Computed values

According to DFT (r2SCAN), monoclinic Tc₃Np₂Ge₄ (P2₁/c, no. 14) has an energy above hull (E_hull) of 0.0 meV per atom, an E_coh per atom of 5.27 eV atom⁻¹, a DOS at EF of 0.57 per eV per atom, an unrenormalised electronic heat capacity coefficient of 12.06 mJ/(mol K²), a mass density of 10.91 g/cm^3 and a heat of formation with spin-orbit effects included of -0.475 eV atom⁻¹.

At the DFT (PBEsol) level, MgSnO3 (R3c) shows a lowest zone-centre optic mode frequency (negative when imaginary) of 187.6 1/cm, a directionally averaged linear coefficient of thermal expansion (CTE) at 300 K of 7.077 ppm/K, a thermodynamic Grüneisen parameter γth at 300 K of 1.247, an isobaric heat capacity Cp at T = 300 K of 95.05 J/(mol K) and an entropy at 298.15 K of 82.25 J/(mol K).

At the PBEsol+DMFT level, tetragonal CoPd₂Re (I4/mmm, no. 139) (constrained to the MnPd₂Co lattice) shows an electronic specific-heat coefficient γ of 11.780 mJ/(mol K²).

At the PBEsol+DMFT level, cubic IrMnTaTi (F4̄3m, no. 216) shows an electronic specific-heat coefficient γ of 19.820 mJ/(mol K²).

According to DFT (r2SCAN), orthorhombic Al₂RhSc (Pnma, no. 62) has an energy above hull (E_hull) of 48 meV per atom, an E_coh per atom of 5.03 eV atom⁻¹, a DOS at EF of 0.33 per eV per atom, an unrenormalised electronic heat capacity coefficient of 3.08 mJ/(mol K²) and a mass density of 4.93 g/cm^3.

According to PBEsol+DMFT, orthorhombic Ga₂CoHf (Cmcm, no. 63) has an electronic specific-heat coefficient γ of 4.592 mJ/(mol K²).

At the PBEsol+DMFT level, trigonal V₃Sr₂BaO₉ (P3̄m1, no. 164) shows an electronic specific-heat coefficient γ of 20.49 mJ/(mol K²).

At the PBEsol+DMFT level, Ni3Ge4 (R-3m) (on the lattice of Ir3Ge4) shows an electronic specific-heat coefficient γ of 10.892 mJ/(mol K²).

According to DFT (r2SCAN), hexagonal Al₃AgCa₃Si₂ (P6̄2m, no. 189) has an energy above hull (E_hull) of 0.0 meV per atom, an E_coh per atom of 3.71 eV atom⁻¹, a DOS at EF of 0.19 per eV per atom, an unrenormalised electronic heat capacity coefficient of 4.05 mJ/(mol K²) and a mass density of 3.27 g/cm^3.

At the DFT (r2SCAN) level, CaY (P4/nmm) shows an energy above hull (E_hull) of 68 meV per atom, an E_coh per atom of 3.03 eV atom⁻¹, a DOS at EF of 0.94 per eV per atom, an unrenormalised electronic heat capacity coefficient of 4.44 mJ/(mol K²) and a mass density of 2.82 g/cm^3.

According to PBEsol+DMFT, an ultrathin sheet of monoclinic SnNbHf₂S₈ (P2/m, no. 10) (1 monolayer) has an electronic specific-heat coefficient γ of 10.55 mJ/(mol K²).

According to DFT (r2SCAN), orthorhombic CdCu₂SiSe₄ (Pmn2₁, no. 31) has a CV at 50 K of 72.0 J/(mol K), a CV at 100 K of 131.2 J/(mol K), a CV at 200 K of 173.6 J/(mol K), a CV at 298 K of 186.4 J/(mol K), a CV at 600 K of 196.0 J/(mol K) and a CV at 1000 K of 198.4 J/(mol K).

At the r2SCAN+rVV10 level, tetragonal Sr₃P₂ (I4̄2d, no. 122) shows a CV at 50 K of 45.0 J/(mol K), a CV at 100 K of 86.5 J/(mol K), a CV at 200 K of 112.5 J/(mol K), a CV at 298 K of 119.0 J/(mol K), a CV at 600 K of 123.0 J/(mol K) and a CV at 1000 K of 124.0 J/(mol K).

According to PET-OMAD-S (machine-learned potential), monoclinic Pt₃SnO₈ (C2/m, no. 12) has a directionally averaged linear coefficient of thermal expansion (CTE) at 300 K of 7.131 ppm/K, a thermodynamic Grüneisen parameter γth at 300 K of 1.556, an isobaric heat capacity Cp at T = 300 K of 219.8 J/(mol K) and an entropy at 298.15 K of 212.6 J/(mol K).

According to r2SCAN+rVV10, melt-quenched amorphous As₂₁Ge₂₁S₅₈ (remark: a learned potential made the glass) has a vibrational entropy at 300 K of 3.85 k_B per atom and a zero-point energy (ZPE) of 40.0 meV per atom.

According to DFT (r2SCAN), monoclinic Sn₅La₄Si₂ (P2/m, no. 10) has an energy above hull (E_hull) of 27 meV per atom, an E_coh per atom of 4.51 eV atom⁻¹, a DOS at EF of 0.37 per eV per atom, an unrenormalised electronic heat capacity coefficient of 9.7 mJ/(mol K²), a mass density of 6.48 g/cm^3 and a heat of formation with spin-orbit effects included of -0.751 eV atom⁻¹.